Computed values

Crystal & Space group & Method & Result \\
\hline
CuSbF4 & Cmmm & DFT (PBEsol) & unit cell volume (12 atoms) 176.9 Å³ \\
AlMoNbC & P$\bar{3}$m1 & DFT (PBEsol) & unit cell volume 109.2 Å³; number of atoms in the cell 8 \\
CuCaN & P4$_2$/mmc & r2SCAN meta-GGA & unit cell volume 90.84 Å³; number of atoms in the cell 6 \\
Sr2Ir2Zn3Cd & Pm & r2SCAN+rVV10 & unit cell volume 182.8 Å³; number of atoms in the cell 8; volume per atom 22.84 Å³ \\